{"compound": "Ag3Mg2PtO6", "space_group": "C2/m", "system": "300 K", "method": "DFT-r2SCAN", "median group velocity of heat-carrying phonons along the direction of highest thermal conductivity [km/s]": 3.2, "κ-weighted median phonon lifetime for transport along the most conductive direction [ps]": 50}
{"compound": "SbSeI", "space_group": "Pnma", "system": "300 K", "method": "r2SCAN+rVV10", "median group velocity vg of the heat carriers in the most thermally resistive direction [km/s]": 0.87, "κ-weighted median phonon lifetime for transport along the least conductive direction [ps]": 15}
{"compound": "VNICl3", "space_group": "P-1", "system": "300 K", "method": "r2SCAN+U+rVV10", "median group velocity of heat-carrying phonons along the direction of highest thermal conductivity [km/s]": 1.4, "κ-weighted median phonon lifetime for transport along the most conductive direction [ps]": 7.6}
{"compound": "Ca5Ge2P6", "space_group": "Pbam", "system": "at 600 K", "method": "DFT-r2SCAN", "median group velocity vg of the heat carriers in the most thermally resistive direction [km/s]": 2.2, "κ-weighted median phonon lifetime for transport along the least conductive direction [ps]": 4.2}
{"compound": "AgGeF6", "space_group": "P-1", "system": "300 K", "method": "DFT-r2SCAN", "median group velocity vg of the heat carriers in the most thermally resistive direction [km/s]": 1.9, "κ-weighted median phonon lifetime for transport along the least conductive direction [ps]": 5.7}
{"compound": "KMgIrCl6", "space_group": "P-31c", "system": "at 300 K", "method": "r2SCAN+rVV10", "median group velocity vg of the heat carriers in the most thermally resistive direction [km/s]": 0.93, "κ-weighted median phonon lifetime for transport along the least conductive direction [ps]": 6.0}
{"compound": "KLiMn2Si4O12", "space_group": "C2/m", "system": "at 300 K", "method": "r2SCAN+U", "median group velocity of heat-carrying phonons along the direction of highest thermal conductivity [km/s]": 3.7, "κ-weighted median phonon lifetime for transport along the most conductive direction [ps]": 1.5}
{"compound": "CaAlGeF", "space_group": "P4/nmm", "system": "600 K", "method": "DFT-r2SCAN", "median group velocity of heat-carrying phonons along the direction of highest thermal conductivity [km/s]": 1.9, "κ-weighted median phonon lifetime for transport along the most conductive direction [ps]": 1.6}
{"compound": "GaAlS3", "space_group": "Cmc2_1", "system": "600 K", "method": "r2SCAN+rVV10", "median group velocity of heat-carrying phonons along the direction of highest thermal conductivity [km/s]": 2.5, "κ-weighted median phonon lifetime for transport along the most conductive direction [ps]": 4.6}
{"compound": "PtS2", "space_group": "P6_3mc", "system": "600 K", "method": "r2SCAN+rVV10", "median group velocity vg of the heat carriers in the most thermally resistive direction [km/s]": 0.67, "κ-weighted median phonon lifetime for transport along the least conductive direction [ps]": 37}
{"compound": "MnPS3", "space_group": "C2/m", "system": "600 K", "method": "r2SCAN+rVV10", "median group velocity vg of the heat carriers in the most thermally resistive direction [km/s]": 2.1, "κ-weighted median phonon lifetime for transport along the least conductive direction [ps]": 26}
{"compound": "LuSBr", "space_group": "Pmmn", "system": "300 K", "method": "r2SCAN+rVV10", "median group velocity vg of the heat carriers in the most thermally resistive direction [km/s]": 0.72, "κ-weighted median phonon lifetime for transport along the least conductive direction [ps]": 20}